Simulation summary

| formula | symmetry | case | theory | result |
|---|---|---|---|---|
| Lu3TaO7 | C2221 | - | DD-PBE0 | theoretical lowest direct bandgap 5.747 eV |
| intermetallic ScHf2Ni9 | R-3m, rhombohedral | - | r²SCAN | site-resolved magnetic moment (Sc) -0.04 μ_B; site-resolved magnetic moment (Hf) -0.03 μ_B |
| intermetallic MoCu | P4/mmm, tetragonal | (1 1 0) face, 7.2-Å-thick slab | PBEsol | theoretical band-gap energy 0.00 eV |
| barium hafnium nitride BaHf9N12 | C2/m, monoclinic | - | r2SCAN+rVV10 | magnetic moment 0.00 μB/atom |
| intermetallic Sc2RuGa | P4/mmm, tetragonal | - | r²SCAN | electronic DOS at the Fermi energy 0.43 per eV per atom |
| cesium yttrium tin chloride CsYSnCl6 | P312, trigonal | - | mBEEF | atomic volume 37.8 Å³/atom |
| potassium uranium titanium oxide KUTiO5 | C2/c, monoclinic | - | r2SCAN+U | mean atoms-in-molecules (AIM) charge on K 0.86 e; mean atoms-in-molecules (AIM) charge on U 2.90 e; mean atoms-in-molecules (AIM) charge on Ti 2.29 e; mean atoms-in-molecules (AIM) charge on O -1.21 e |
| CuMoO4 (cupric molybdate) | C2/m, monoclinic | - | HSE06 | theoretical band-gap energy 2.85 eV |
| barium oxide Ba4O3 | P-43m, cubic | +3.6% (111) biaxial strain | MACE-MPA-0 (machine-learned potential) | energy difference ΔE with respect to the unstrained lattice 10.02 meV atom⁻¹; average in-plane stress (σ_xx + σ_yy)/2 (tensile > 0) 1.284 GPa |
| actinium uranium plutonium oxide AcUPu2O8 | Pmmm, orthorhombic | - | r²SCAN | U spin moment magnitude (with SOC) 0.70 μ_B; Pu spin moment magnitude (with SOC) 3.55 μ_B; net spin moment μ_S from a spin-orbit calculation 8.63 μB per formula unit |
| calcium mercury zinc selenide CaHg2Zn2Se5 | I-4m2, tetragonal | - | TASK | harmonic mean of the directional hole effective masses 0.641 m_e |
| Rb2GaF5 | P4/mmm | - | r²SCAN | E above hull 8 meV atom⁻¹; cohesive energy (E_coh) 4.14 eV/atom; mass per unit volume 3.72 g/cm^3 |
| sodium scandium titanium selenide Na3ScTi2Se6 | C2/m, monoclinic | - | r²SCAN | E_f -1.53 eV/atom |
| PtAlGe | F-43m | - | r²SCAN | bulk modulus K 139 GPa |
| calcium palladium nitride Ca4PdN2 | Cmcm, orthorhombic | phosphorus incorporated on the nitrogen sublattice | r2SCAN with HSE06 band edges | charge-state transition level (1+/0) referenced to the VBM 0.26 eV; charge-state transition level (1+/0) under the CBM 0.50 eV |
| dysprosium iron boride DyFe5B2 | Immm, orthorhombic | (1 0 3) face | r²SCAN | surface formation energy 2.30 J/m^2 |
| hafnium zirconium oxide HfZr2O | Pnna, orthorhombic | - | r²SCAN | DOS(E_F) (with SOC) 0.42 per eV per atom; cohesive energy per atom with spin-orbit coupling (SOC) 6.49 eV/atom |
| Pd3Pt | P-6m2 | - | r²SCAN | Pd spin moment magnitude (with SOC) 0.35 μ_B; Pt spin moment magnitude (with SOC) 0.27 μ_B; net spin moment μ_S from a spin-orbit calculation 1.27 μB per formula unit |
| Cd3SeTe2 | Cc, monoclinic | (0 1 0) face, 6.7-Å-thick slab | SOGGA | theoretical band-gap energy 1.39 eV |
| intermetallic Pd3AgGa2 | P4/mmm, tetragonal | - | r²SCAN | G 42.1 GPa; modulus of elasticity 115 GPa; Poisson's ratio σ 0.37; mass per unit volume 10.5 g/cm^3; modulus of hydrostatic compression 146 GPa; universal anisotropy index (5G_V/G_R + K_V/K_R − 6) 1.1 |
| CsN3 (caesium azide) | P4/mmm, tetragonal | - | PET-MAD-S 1.6 (machine-learned potential) | atomic volume 22.9 Å³/atom |
| intermetallic La6Mg5Zn | Cmmm, orthorhombic | - | r²SCAN | V_zz(Zn) -0.09 ×10²¹ V/m²; EFG asymmetry (Zn) 0.86; Zn quadrupolar coupling constant C_Q (absolute value) 0.269 MHz; highest Zn NQR frequency 0.073 MHz |
| CoCN2 (cobalt cyanamide) | P63/mmc, hexagonal | - | r²SCAN | vibrational Helmholtz free energy at 50 K 103 meV atom⁻¹; vibrational Helmholtz free energy at 100 K 101 meV atom⁻¹; vibrational Helmholtz free energy at 200 K 94 meV atom⁻¹; vibrational Helmholtz free energy at 298 K 80 meV atom⁻¹; vibrational Helmholtz free energy at 600 K 5 meV atom⁻¹; vibrational Helmholtz free energy at 1000 K -144 meV atom⁻¹ |
| hexagonal-diamond germanium | P63/mmc, hexagonal | +3% (11-20) biaxial strain | r²SCAN | strain along the (11-20) plane normal -0.963 % |